First-principles data

Compound & Space group & Method & Result \\
\hline
orthorhombic OsTe$_2$ (osmium ditelluride) & Pnnm, no. 58 & DFT (r2SCAN) & unit cell volume (6 atoms) 139.4 Å³; volume per atom 23.24 Å³ \\
hexagonal Ta$_2$Nb$_3$P$_5$ (tantalum niobium phosphide) & P$\bar{6}$m2, no. 187 & PET-OMat-S (machine-learned potential) & volume of the conventional unit cell 161.0 Å³; number of formula units Z 1; volume per atom 16.10 Å³ \\
LuHfNS2 & P21/c & hybrid DFT (HSE06) & volume of the unit cell 354.0 Å³; number of formula units Z 4 \\
triclinic ZrW$_2$O$_8$ (zirconium tungstate) & P$\bar{1}$, no. 2 & r2SCAN+rVV10 & volume of the conventional unit cell (Z = 2) 279.0 Å³ \\